Calculated properties

1. SnHf3N2 (P63/mmc), neutral Va(Hf) center (3-fold site), cell size N_atoms = 36: HSE12s DOS within ~0.4 eV of EF 0.297 states/eV per atom
2. AgPt9Ta2 (P4/mmm), neutral Va(Pt) center (site 3 of 4), cell size N_atoms = 24: HSE06 DOS within ~0.4 eV of EF 0.331 states/eV per atom
3. W2Mo4C5Si (P3m1), V substituting for W (6-fold site), 25% V: TASK DOS within ~0.4 eV of EF 0.355 states/eV per atom
4. Ti4CoNi3Si4 (Pm), -4.5% uniaxial strain along [010], other dimensions held: r²SCAN DOS within ~0.4 eV of EF 0.543 states/eV per atom, strain energy per atom 25.36 meV/atom, uniaxial tensile stress (negative in compression) -13.82 GPa
5. γ2-Mn5Al8 (R3m), Hg substituting for Al (next to 8 Al and 3 Mn), 1 in 16: r²SCAN DOS within ~0.4 eV of EF 0.469 states/eV per atom, spin polarization near EF -23.93 %, total magnetic moment per cell 28.81 Bohr magnetons, highest spin moment of any atom 3.329 Bohr magnetons
6. Al4HgIn3Zn4 (I4mm): optPBE-vdW (remark: doubtful) DOS within ~0.4 eV of EF 0.353 states/eV per atom
7. In2Pd (I4/mcm): LDA DOS within ~0.4 eV of EF 0.402 states/eV per atom
8. NbRb2Cl6 (Fm-3m), O(Cl) center, substitution level 1/24: HSE06 DOS within ~0.4 eV of EF 0.351 states/eV per atom
9. FeCoPd4Ni5 (Cm): GGA-PBEsol DOS within ~0.4 eV of EF 1.129 states/eV per atom, spin polarization near EF -56.91 %, highest spin moment of any atom 2.928 Bohr magnetons
10. AlGaCuTa (Pmmm), neutral Va(Ta) center, cell size N_atoms = 32: GGA-PBEsol DOS within ~0.4 eV of EF 0.292 states/eV per atom
11. Mn3CrHf2 (R-3m), Re(Mn) center, substitution level 1/12: r²SCAN (remark: doubtful) DOS within ~0.4 eV of EF 0.668 states/eV per atom, spin polarization near EF 0.78 %, total magnetic moment per cell 13.45 Bohr magnetons, highest spin moment of any atom 2.815 Bohr magnetons
12. ScPd4ZnGa2 (Immm): r²SCAN DOS within ~0.4 eV of EF 0.350 states/eV per atom
13. Ga3Co6Fe (P21/m), uniaxial strain ε = -1.5% along [100]: GGA-PBEsol DOS within ~0.4 eV of EF 0.861 states/eV per atom, spin polarization near EF -42.37 %, highest spin moment of any atom 2.763 Bohr magnetons, strain energy per atom 1.922 meV/atom, uniaxial tensile stress (negative in compression) -3.291 GPa
14. Ba2Cu4AsSb3 (C222), P substituting for Sb (4-fold site), 1 in 9: GGA-PBEsol DOS within ~0.4 eV of EF 0.346 states/eV per atom
15. VSSe (P3m1), fixed HfSSe cell: MS-B86bl DOS within ~0.4 eV of EF 0.494 states/eV per atom, spin polarization near EF 53.36 %, highest spin moment of any atom 1.436 Bohr magnetons
16. Al3Ti (C2/m), Sc(Ti) center, substitution level 1/9: HSE06 DOS within ~0.4 eV of EF 0.375 states/eV per atom
17. Pt5Pu (R3m): MGGAC DOS within ~0.4 eV of EF 1.030 states/eV per atom, highest spin moment of any atom 4.557 Bohr magnetons
18. Bi2RhY (C2/m), Au(Rh) center, substitution level 1/8: r²SCAN (remark: doubtful: the cells may differ in a second way, such as a distortion that only some of them made, so their differences needn't come from the stated change) DOS within ~0.4 eV of EF 0.499 states/eV per atom
19. In4Rh2YLa (C2/m), pressurized to 1.5 GPa: optB88-vdW DOS within ~0.4 eV of EF 0.512 states/eV per atom
20. Ni2CoSb (P4/mmm), Sn(Sb) center, 12.5% Sn doping: HSE06 DOS within ~0.4 eV of EF 0.511 states/eV per atom
21. VSiTe (P4/nmm), I(Te) center, substitution level 1/8: rVV10 DOS within ~0.4 eV of EF 0.661 states/eV per atom
22. ZnTi2O4 (Fd-3m), +2% biaxial strain in the (111) plane: GGA-PBEsol DOS within ~0.4 eV of EF 0.569 states/eV per atom, strain energy per atom 5.756 meV/atom, half-trace of the in-plane stress tensor (compression negative) 4.642 GPa
23. Pt2RuV (P4/mmm): LDA DOS within ~0.4 eV of EF 1.038 states/eV per atom, spin polarization near EF 15.58 %, highest spin moment of any atom 0.340 Bohr magnetons
24. FeSi2 (P4/mmm): mTASK DOS within ~0.4 eV of EF 0.339 states/eV per atom